KNa2YI6 (R3), neutral I vacancy (site 1 of 2), 30-atom cell by DFT-LDA => calculated largest gap near EF 3.052 eV, calculated E_gap (HOMO-LUMO) 0.000 eV
monoclinic Zn3(PO4)2·8H2O (C2/m) by r2SCAN+rVV10 => calculated energy band gap 4.80 eV
trigonal ordered Mg0.5Cd0.5S (P3m1), ε_[1-100] = -3%, uniaxial by CHGNet 0.3.0+D3(BJ) (machine-learned potential) => strain energy 1.382 meV atom⁻¹, uniaxial stress (+ tensile, − compressive) -0.639 GPa
Ca6MnN5 (P63/mcm) by DFT (r2SCAN) => pressure coefficient of the highest-frequency mode 6.2 cm-1/GPa, Gruneisen parameter of the highest phonon mode 0.68, lowest mode Grüneisen parameter γi, excluding modes below 50 cm-1 0.21, K 84 GPa
rhombohedral SrAg4Sb2 (R-3m), Ag–Sb exchange defect, charge: 0 by DFT (r2SCAN) => ΔE for site exchange of a nearby atom pair 1.69 eV
monoclinic Cs2NdTbTe4 (P2/m) by DFT (r2SCAN) (remark: 4f moments left out) => magnetic moment 0.00 μB per atom
CrPd4 (I4/m), (001) surface, 3.9 Å film by PBEsol+DMFT (remark: not the ground state) => maximum long-time d-shell magnetic moment in the paramagnetic phase 4.481 μB, highest instantaneous on-site magnetic moment of the d electrons 4.548 μB
tetragonal NaCd2InTe4 (I-42m) by r2SCAN+rVV10 => shortest In–Te bond length 2.79 Å, shortest Cd–Te bond length 2.84 Å, shortest Na–Te bond length 2.98 Å
FrPt2S3 (R-3m) by hybrid DFT (HSE06) => calculated lowest direct bandgap 2.21 eV, calculated Eg (with SOC) 2.09 eV, calculated SOC-corrected minimum direct gap 2.09 eV
orthorhombic BaNi2Sc8O15 (Cmc21) by r2SCAN+U => energy above the hull (EAH) 13 meV atom⁻¹, D_calc 4.53 g/cm³
Re2SCl12 (P21/m) by r2SCAN+rVV10 shifted to the HSE06 gap => calculated absorption onset energy minus bandgap 0.04 eV, E_onset (direct absorption, α = 10/μm) 2.95 eV, direct absorption coefficient at 589 nm 0.00 per μm, ideal PCE at 0.5 μm absorber thickness (direct transitions only) 9.6 %
monoclinic Cu2HfS3 (P21/m) by r2SCAN+SOC => magnitude of the valence-band spin splitting 0.00 meV, valence-band spin-splitting strength αv 0.00 eV Å, CB spin splitting 0.00 meV, k-linear conduction-band spin-splitting coefficient 0.00 eV Å
monoclinic ErMo2SbO9 (C2/c) by hybrid DFT (HSE06) (remark: 4f levels left out) => calculated lowest direct bandgap 4.25 eV, calculated Eg (with SOC) 4.21 eV, calculated SOC-corrected minimum direct gap 4.25 eV
orthorhombic SmPtGe (Cmcm) by HISS => density of states within about 0.4 eV of the Fermi energy 0.501 states/eV per atom, maximum atom-resolved spin moment 5.102 μB
orthorhombic CaTcO3 (Pnma) by DFT (r2SCAN) => highest magnetic moment on any atom 1.53 μB, magnetization 0.00 T, E(lowest non-FM order) − E(FM) -241 meV per magnetic atom
TiNb3O6(11-20) grown on trigonal Pr2O3(0001) by r2SCAN+rVV10 => interfacial work of separation 1.27 J/m², d_min (film–substrate) 1.85 Å, interface dipole potential 1.30 eV
orthorhombic SrIrIn4 (Cmcm) by DFT (r2SCAN) => absorption cross section per unit volume of a small sphere in water from 400 to 700 nm 19 μm²/μm³, absorption cross section per unit volume of a small sphere in water from 700 to 1350 nm 4.6 μm²/μm³
ZnGa2GeN4 (I-42m), temperature: 300, grain: 1 by DFT (r2SCAN) => LTC in the direction of easiest heat flow at 300 K from the phonon Boltzmann equation at the r2SCAN level 91.94 W/mK, direction-averaged phonon thermal conductivity of the isotopically pure crystal at 300 K from the Boltzmann transport equation with r2SCAN 98.07 W/mK, 4-phonon to total scattering rate ratio for heat-carrying modes (phonon BTE, r2SCAN, 300 K) 3.5 %, phonon mean free path at 50% cumulative lattice thermal conductivity at 300 K (BTE, r2SCAN) 352.9 nm, κL along a at 300 K (BTE, r2SCAN) 86.92 W/mK, phonon thermal conductivity along b at 300 K from r²SCAN Boltzmann transport calculations 86.92 W/mK
C7H6Cl2O3S (P-1) by r2SCAN+rVV10 => elastic stiffness constant C11 17.1 GPa, elastic stiffness constant C12 9.8 GPa, elastic stiffness constant C13 11.6 GPa, elastic stiffness constant C22 22.1 GPa, elastic stiffness constant C23 17.0 GPa, elastic stiffness constant C33 20.3 GPa
tetragonal Sr4Hf3O10(001) slab (I4/mmm), O termination above Sr by DFT (r2SCAN) => unoccupied surface-state position below the conduction band edge 0.34 eV, azimuthally averaged tensile surface stress 1.5 N/m
GaCrO3 (C2/c) by r2SCAN+U => density of states effective mass for electrons 4.7 m0, effective density of states in the conduction band at 300 K 2.5e+20 per cm³, energy of the next same-spin conduction band above the lowest conduction band 0.15 eV, mh 17 m0, mdh* 19 m0, valence-band effective DOS at 300 K 2.1e+21 per cm³
tetragonal Li5TlO4 (P42/nmc), fluorine atom occupying an oxygen lattice site (F(O)), 8g site at (0.25, 0.13, 0.91) by r2SCAN with HSE06 band edges (remark: further charges may be stable) => number of singly occupied orbitals in the +1 charge state 0.00, number of singly occupied orbitals in the 0 charge state 1
tetragonal Tl2HgSnTe4 (I-42m) by r2SCAN+rVV10 => bulk-to-shear modulus ratio 1.84, longitudinal elastic wave velocity (vl) 2.42 km s⁻¹, transverse speed of sound 1.36 km s⁻¹, Debye sound velocity vD 1.51 km s⁻¹, ΘD 141 K, κL,min 0.28 W/mK
monoclinic SrLa2TiO6 (C2/m) by DFT (r2SCAN) => electron effective mass m* 1.53 m0
trigonal thallium(I) selenide (P-3m1) by r2SCAN+rVV10 => partial DOS of Tl 6s states at EF per eV and Tl atom 0.007, partial DOS of Tl 6p states at EF per eV and Tl atom 0.032, partial DOS of Se 4p states at EF per eV and Se atom 0.011
monoclinic Sr2Pd2Sn3 (C2/m) by DFT (r2SCAN) => ε″ (interband, 3 eV) 8.9, ε″ (interband, 5 eV) 6.5
tetragonal ordered Hf0.5Zr0.5RuSb (P-4m2), ε_[110] = -1.2%, uniaxial by DFT (PBEsol) => lowest zone-center optical phonon frequency (negative if imaginary) 92.46 cm-1
orthorhombic Al3B8 (Fmmm) by DFT (PBEsol) => formation enthalpy 0.01 eV per atom
Y2Se (P-3m1) by r2SCAN+rVV10 => elastic stiffness constant C11 115 GPa, elastic stiffness constant C12 27.1 GPa, elastic stiffness constant C13 38.0 GPa, elastic stiffness constant C33 128 GPa, elastic stiffness constant C44 40.3 GPa, elastic stiffness constant C14 -18.5 GPa
orthorhombic Cd3SSeTe (Imm2) by BLYP+D3(BJ) => lowest zone-center optical phonon frequency (negative if imaginary) 23.51 cm-1
tetragonal Ta4CoSi (I422), ε_[110] = +0.8%, uniaxial by PET-OMat-S (machine-learned potential) => cell volume per atom 16.0 Å^3/atom
tetragonal CaMgGa2Al (I-4m2) by DFT (r2SCAN) => shortest Ga–Ga distance 2.47 Å, shortest Ga–Al bond length 2.68 Å, shortest Mg–Ga bond length 2.68 Å, shortest Ca–Ga bond length 3.27 Å